compound, symmetry, case, functional, remark, result
In2Zn2MgO6, R3m, -, LDA, -, hole effective mass (harmonic mean over directions) 1.464 m_0
KCs2HSe2O8, C2/m, -, AM05, doubtful, hole effective mass (harmonic mean over directions) 5.840 m_0
RaPbCl6, R-3, on the lattice of RaSnCl6, MS1, -, hole effective mass (harmonic mean over directions) 2.296 m_0
C5H4N2O3S2, P-1, -1.2% (001) biaxial strain, r2SCAN, -, hole effective mass (harmonic mean over directions) 1.796 m_0
Zn4HgCdTe6, P3m1, -, LDA, -, hole effective mass (harmonic mean over directions) 0.176 m_0
Sn2HfS4Se2, P-3m1, -, rVV10, -, hole effective mass (harmonic mean over directions) 0.421 m_0; Hill-averaged shear modulus GH 20.70 GPa; Hill Young's modulus EH 52.14 GPa; C11 115.5 GPa; C12 29.26 GPa
P2S, P21/m, -, r2SCAN+D3(BJ), -, hole effective mass (harmonic mean over directions) 0.241 m_0
ScNaH4, Cmcm, -, r2SCAN+D3(BJ), -, hole effective mass (harmonic mean over directions) 1.257 m_0
Si2STe3, Cm, -, rVV10, doubtful: the gap is so narrow that the bands may be inverted, hole effective mass (harmonic mean over directions) 1.236 m_0
AgCuNa4Cs2O4, Cmmm, -, PBEsol+U, doubtful, hole effective mass (harmonic mean over directions) 2.467 m_0
AlN (aluminium nitride), Fm-3m, uniaxial [110] strain of -3%, LDA, -, "hole effective mass (harmonic mean over directions) 0.607 m_0; total energy per atom referenced to zero strain 14.46 meV/atom; σ (uniaxial, tension positive) -19.86 GPa"
BaSiTe3, C2/m, -, r2SCAN, -, hole effective mass (harmonic mean over directions) 0.499 m_0
Zn2LiCsP2, P-3m1, -, mBJ, -, hole effective mass (harmonic mean over directions) 0.354 m_0
GaSn2CuO4, C2/m, -, PBEsol, -, "hole effective mass (harmonic mean over directions) 0.997 m_0; Hill-averaged shear modulus GH 43.20 GPa; Hill Young's modulus EH 107.6 GPa; polycrystalline Poisson's ratio ν (Hill average) 0.245; speed of sound (longitudinal, polycrystalline) 4.425 km s⁻¹"
GaAl4BP6, Cm, -, optB88-vdW, -, hole effective mass (harmonic mean over directions) 0.389 m_0
AgInGeO4, I-4, -, SOGGA, doubtful, hole effective mass (harmonic mean over directions) 3.204 m_0